DFT results

BEEF-vdW run on hexagonal SnWS2Se2 (space group P-6m2) (remark: doubtful: it relaxed to a cell whose proportions differ from the given one's by over 8%) finished: unit cell volume (Z = 1) = 139.6 Å³
r2SCANh run on rhombohedral NiBaCl6 (space group R-3m) finished: unit cell volume (hexagonal axes) = 585.5 Å³, number of atoms in the cell = 24
DFT (PBE) run on cubic Al2Ba (space group Fd-3m) finished: unit cell volume (Z = 8) = 615.6 Å³
DFT (PBEsol) run on orthorhombic Ga2Zn3Mg3 (space group Cmcm) finished: unit cell volume (32 atoms) = 571.1 Å³
r2SCAN meta-GGA run on V4NiAuC2 (space group P-6m2) finished: unit cell volume = 92.64 Å³, number of formula units Z = 1, volume per atom = 11.58 Å³
DFT (PBEsol) run on tetragonal PtCsFrH2 (space group P4/mmm) finished: unit cell volume = 254.2 Å³, number of atoms in the cell = 10
r2SCAN meta-GGA run on orthorhombic AlRh2Fe2Mn2B2 (space group Cmmm) finished: unit cell volume (Z = 2) = 200.3 Å³
r2SCAN meta-GGA run on hexagonal Mg3Ba (space group P6_3/mmc) finished: unit cell volume (8 atoms) = 273.6 Å³, volume per atom = 34.20 Å³
MACE-MPA-0 (machine-learned potential) run on trigonal NbSiC2 (space group P3m1) finished: unit cell volume (12 atoms) = 147.6 Å³
r2SCAN+rVV10 run on tetragonal neodymium ditelluride (NdTe2) (space group P4/nmm) finished: unit cell volume (Z = 2) = 183.8 Å³, volume per atom = 30.64 Å³
HSE06 hybrid DFT run on orthorhombic MnCd3Te4 (space group Pmm2) finished: unit cell volume = 277.0 Å³, number of atoms in the cell = 8
r2SCAN+rVV10 run on Sn15IrTe16 (space group Im-3m) finished: unit cell volume (Z = 2) = 1967 Å³
r2SCAN meta-GGA run on rhombohedral Zn4Ti (space group R-3m) finished: unit cell volume (hexagonal axes, Z = 3) = 220.2 Å³, volume per atom = 14.68 Å³
PBE+D3(BJ) run on monoclinic Ga6Se5S (space group Cm) finished: unit cell volume = 579.6 Å³, number of formula units Z = 2, volume per atom = 24.15 Å³
BLYP run on rhombohedral Ge5SiC2 (space group R3m) finished: unit cell volume (hexagonal axes) = 445.0 Å³, number of atoms in the cell = 24
DFT (PBEsol) run on monoclinic Ca5Ba4Se3Te6 (space group C2) finished: unit cell volume (Z = 2) = 1218 Å³